First-principles data

With r²SCAN+rVV10, we obtain for C₈H₁₅N₅O₈ in P1̄ an energy above hull (E_hull) of 106 meV per atom, an energy of cohesion of 4.62 eV per atom and a theoretical density of 1.73 g/cm^3.

Calculations on Rb2KNa3Br6 in C2/m with r²SCAN+rVV10 yield an energy above hull (E_hull) of 26 meV per atom, an energy of cohesion of 3.11 eV per atom and a theoretical density of 3.32 g/cm^3.

With r²SCAN+rVV10, we obtain for K₉InSe₇ (potassium indium selenide) in P2₁/c an energy above hull (E_hull) of 0.0 meV per atom, an energy of cohesion of 3.01 eV per atom and a theoretical density of 3.08 g/cm^3.

Calculations on CsAlGeO4 in Imm2 with r²SCAN yield an energy above hull (E_hull) of 21 meV per atom, an energy of cohesion of 5.25 eV per atom and a theoretical density of 4.08 g/cm^3.

Calculations on Pb₂IBrF₂ in P4mm with r²SCAN+rVV10 yield an energy above hull (E_hull) of 5 meV per atom, an energy of cohesion of 3.60 eV per atom, a theoretical density of 7.62 g/cm^3 and an energy of formation including the spin-orbit interaction of -1.664 eV per atom.

Calculations on Cs₅AgPoO₂ in P4/mmm with r²SCAN+rVV10 yield an energy above hull (E_hull) of 11 meV per atom, an energy of cohesion of 2.80 eV per atom, a theoretical density of 4.84 g/cm^3 and an energy of formation including the spin-orbit interaction of -1.095 eV per atom.

Calculations on SrCd₅Cl₁₂ (strontium cadmium chloride) in C2/m with r²SCAN+rVV10 yield an energy above hull (E_hull) of 31 meV per atom, an energy of cohesion of 3.00 eV per atom and a theoretical density of 3.87 g/cm^3.

Calculations on NaLiTa2S4 in P-3m1 with r²SCAN yield an energy above hull (E_hull) of 1 meV per atom, an energy of cohesion of 5.21 eV per atom, a theoretical density of 6.48 g/cm^3 and an energy of formation including the spin-orbit interaction of -1.402 eV per atom.

Calculations on KAgCrCl₆ (potassium silver chromium chloride) in C2 with r²SCAN+U+rVV10 yield an energy above hull (E_hull) of 59 meV per atom and a theoretical density of 2.86 g/cm^3.

With r²SCAN, we obtain for Ra₂MgPoO₆ in Fm3̄m an energy above hull (E_hull) of 0.0 meV per atom, an energy of cohesion of 4.59 eV per atom, a theoretical density of 8.69 g/cm^3 and an energy of formation including the spin-orbit interaction of -2.128 eV per atom.

Calculations on C₂₂H₃₆N₄O₈ in P1̄ with r²SCAN+rVV10 yield an energy above hull (E_hull) of 179 meV per atom, an energy of cohesion of 4.54 eV per atom and a theoretical density of 1.40 g/cm^3.

Calculations on guanine (C₅H₅N₅O) with r²SCAN+rVV10 yield an energy above hull (E_hull) of 75 meV per atom, an energy of cohesion of 5.07 eV per atom and a theoretical density of 1.85 g/cm^3.

Calculations on Cs2Rb2ZnAs2 in R-3m with r²SCAN+rVV10 yield an energy above hull (E_hull) of 2 meV per atom, an energy of cohesion of 2.15 eV per atom and a theoretical density of 3.65 g/cm^3.

With r²SCAN+rVV10, we obtain for ThBr₃Cl in C2/m an energy above hull (E_hull) of 46 meV per atom, an energy of cohesion of 4.51 eV per atom, a theoretical density of 5.31 g/cm^3 and an energy of formation including the spin-orbit interaction of -2.081 eV per atom.

Calculations on rhombohedral ZnIn2S4 in R3m with r²SCAN+rVV10 yield an energy above hull (E_hull) of 79 meV per atom, an energy of cohesion of 3.51 eV per atom and a theoretical density of 4.42 g/cm^3. Measurements on it find a density of 4.42 g/cm³ ((III)a layered polytype).

Calculations on La₄N₂SeS₂ in C2/m with r²SCAN+rVV10 yield an energy above hull (E_hull) of 95 meV per atom, an energy of cohesion of 6.04 eV per atom and a theoretical density of 5.40 g/cm^3.